DFT results

1. TaNb2WSe8 [Pmm2]: r2SCAN+D3(BJ)-ATM conventional cell volume 264.8 Å³, number of atoms in the cell 12
2. Pr3CrCu2 [I41/amd]: PBE conventional cell volume (Z = 8) 1137 Å³
3. BaIrZn3 [I4mm]: r2SCAN+SOC conventional cell volume (10 atoms) 217.9 Å³, volume per atom 21.79 Å³
4. La3PtI3 [I4132]: r2SCAN+rVV10 conventional cell volume (56 atoms) 2010 Å³
5. daubréelite (FeCr2S4): optB86b-vdW conventional cell volume (56 atoms) 948.6 Å³
6. PrZrN2 [R-3m]: r2SCAN conventional cell volume (hexagonal axes) 172.8 Å³, number of formula units Z 3
7. BaIrO3 [P63cm]: r2SCAN conventional cell volume (30 atoms) 446.7 Å³
8. Cd2TiMnO6 [P4/mmm]: PBE conventional cell volume 112.4 Å³, number of formula units Z 1
9. CrSi2 [Fddd]: r2SCAN conventional cell volume 277.8 Å³, number of atoms in the cell 24
10. Ga2AlN2Sb [Cm]: r2SCAN conventional cell volume (Z = 2) 181.6 Å³, volume per atom 15.13 Å³
11. WMoTe4 [R3m]: LDA conventional cell volume (hexagonal axes, 18 atoms) 438.4 Å³
12. AgCuPtSn [F-43m]: PBE conventional cell volume 269.3 Å³, number of formula units Z 4
13. WS3 [P4/nmm]: AM05 (remark: doubtful: it relaxed to a cell whose proportions differ from the given one's by over 8%) conventional cell volume (8 atoms) 229.6 Å³
14. PtSnS2Se2 [P3m1]: MACE-MPA-0+D3(BJ) (machine-learned potential) conventional cell volume (6 atoms) 133.5 Å³, volume per atom 22.25 Å³
15. Mg2SnS4 [I-42m]: HSE06 conventional cell volume 357.6 Å³, number of atoms in the cell 14
16. B2NSb [P-6m2]: LDA conventional cell volume (4 atoms) 58.76 Å³, volume per atom 14.69 Å³
17. Nb2RuCu [P4/mmm]: r2SCAN conventional cell volume (4 atoms) 61.78 Å³
18. Fe2VSn [Fm-3m]: r2SCAN conventional cell volume (Z = 4) 220.5 Å³
19. ScB12 [Fm-3m]: PBEsol conventional cell volume (Z = 4) 401.0 Å³, volume per atom 7.711 Å³
20. RbO4Br [Pnma]: r2SCAN conventional cell volume (Z = 4) 434.1 Å³
21. wurtzite AlAs [P63mc]: HSE03 conventional cell volume 91.67 Å³, number of atoms in the cell 4
22. Li9Al4 [P-1]: PBE conventional cell volume 216.9 Å³, number of atoms in the cell 13
23. FeB4 [Pnnm]: LDA conventional cell volume 68.66 Å³, number of formula units Z 2
24. Li4O(SO4) [F-43m]: r2SCAN+rVV10 conventional cell volume (40 atoms) 466.0 Å³, volume per atom 11.65 Å³